Computed values

CaPt2GaPb (space group P4/nmm, tetragonal), biaxially strained by -0.8% in the (001) plane by PET-MAD-S 1.6 (machine-learned potential) => energy relative to the unstrained cell 0.313 meV/atom, mean in-plane stress, positive in tension -0.348 GPa
InSbS4 (space group P2/m, monoclinic), ε_[010] = -1%, uniaxial by rVV10 => energy relative to the unstrained cell 0.707 meV/atom, uniaxial stress, positive in tension -0.970 GPa
BaS3 (space group Aea2), -2.4% uniaxial strain along [010] by LDA => energy relative to the unstrained cell 1.773 meV/atom, uniaxial stress, positive in tension -0.836 GPa
Ti2PtAl3 (space group P63/mmc, hexagonal), biaxially strained by +1% in the (0001) plane by EAM (force field) => energy relative to the unstrained cell 0.948 meV/atom, mean in-plane stress, positive in tension 0.889 GPa
In5As4Sb (space group I-4m2, tetragonal), [001] axis strained by +2.4%, remaining dimensions unchanged by PBEsol => energy relative to the unstrained cell 3.835 meV/atom, uniaxial stress, positive in tension 1.724 GPa
galena (PbS) (space group Fm-3m), +2% biaxial strain in the (111) plane by PET-OMAD-S (machine-learned potential) => energy relative to the unstrained cell 3.678 meV/atom, mean in-plane stress, positive in tension 1.147 GPa
GeSiC (space group Imm2, orthorhombic), ε_[100] = -1.5%, uniaxial by HSE06 => energy relative to the unstrained cell 3.034 meV/atom, uniaxial stress, positive in tension -4.421 GPa
C9H5N (space group P-1, triclinic), biaxially strained by +0.75% in the (001) plane by r2SCAN+D3(BJ) => energy relative to the unstrained cell 0.075 meV/atom, mean in-plane stress, positive in tension 0.140 GPa
chalcopyrite ZnGeSb2 (space group I-42d, tetragonal), +3% equibiaxial strain in (001), other strain components zero by PBEsol => energy relative to the unstrained cell 17.25 meV/atom, mean in-plane stress, positive in tension 3.061 GPa
BaGaAlSe4 (space group P4/nbm, tetragonal), biaxially strained by +0.75% in the (001) plane by rVV10 => energy relative to the unstrained cell 0.613 meV/atom, mean in-plane stress, positive in tension 0.431 GPa
BaAg2SnSe3Te (space group P1, triclinic), biaxially strained by -1% in the (001) plane by SevenNet-0 (machine-learned potential) => energy relative to the unstrained cell 0.588 meV/atom, mean in-plane stress, positive in tension -0.306 GPa
Ti2Ge5C7 (space group R3m, rhombohedral), biaxially strained by -1.2% in the (0001) plane by GFN1-xTB (tight binding) => energy relative to the unstrained cell 3.834 meV/atom, mean in-plane stress, positive in tension -4.295 GPa
Zr6Ge2N (space group P-31m), +2% biaxial strain in the (11-20) plane, other dimensions held by PET-MAD-S 1.6 (machine-learned potential) => energy relative to the unstrained cell 10.89 meV/atom, mean in-plane stress, positive in tension 3.980 GPa
NbFe2In (space group Fm-3m, cubic), biaxially strained by +2% in the (110) plane by MACE-MPA-0 (machine-learned potential) => energy relative to the unstrained cell 10.37 meV/atom, mean in-plane stress, positive in tension 5.292 GPa
HgZnSSe (space group P3m1), +2% biaxial strain in the (0001) plane by PET-MAD-S 1.6+D3(BJ) (machine-learned potential) => energy relative to the unstrained cell 5.394 meV/atom, mean in-plane stress, positive in tension 1.761 GPa
Ba2AuSb (space group Fm-3m), +4.5% biaxial strain in the (001) plane by r2SCAN => energy relative to the unstrained cell 32.12 meV/atom, mean in-plane stress, positive in tension 3.183 GPa
InGeTe3 (space group R-3), -3% biaxial strain in the (0001) plane by r2SCAN+D3(BJ) => energy relative to the unstrained cell 18.74 meV/atom, mean in-plane stress, positive in tension -3.249 GPa
ScAlN2 (space group P4/mmm, tetragonal), +3.6% equibiaxial strain in (001), other strain components zero by PBEsol => energy relative to the unstrained cell 38.36 meV/atom, mean in-plane stress, positive in tension 15.76 GPa
V5CoSi2 (space group P-4m2, tetragonal), ε_[110] = +2.4%, uniaxial by MACE-MPA-0 (machine-learned potential) => energy relative to the unstrained cell 5.363 meV/atom, uniaxial stress, positive in tension 5.753 GPa
wurtzite gallium arsenide (space group P63mc, hexagonal), biaxially strained by +1.5% in the (11-20) plane by GFN1-xTB (tight binding) => energy relative to the unstrained cell 3.786 meV/atom, mean in-plane stress, positive in tension 1.659 GPa
Li2CdSiTe4 (space group I-42m, tetragonal), ε_[001] = -1.5%, uniaxial by r2SCAN => energy relative to the unstrained cell 0.593 meV/atom, uniaxial stress, positive in tension -0.374 GPa
NaYO2 (space group P63/mmc), +2% uniaxial strain along [11-20], other dimensions held by BLYP => energy relative to the unstrained cell 3.405 meV/atom, uniaxial stress, positive in tension 3.862 GPa
CSi4 (space group Imm2), +1.5% biaxial strain in the (001) plane by MEAM (force field) => energy relative to the unstrained cell 4.334 meV/atom, mean in-plane stress, positive in tension 2.846 GPa
strontium zirconate (SrZrO3) (space group Cmcm, orthorhombic), +1.8% shear, axes [100] and [001] by r2SCAN => energy relative to the unstrained cell 1.243 meV/atom, shear stress 1.571 GPa